Simulation summary

At the DFT-LDA level, a 2D sheet of Po$_{3}$Bi$_{2}$ (parallel-stacked bilayer with Po directly above non-interfacial Po) shows a bilayer E$_{bind}$ per unit area of 0.466 J/m².
According to rVV10, a sheet of GeP (two layers, turned 180°, P over Ge) has a bilayer E$_{bind}$ per unit area of 0.379 J/m².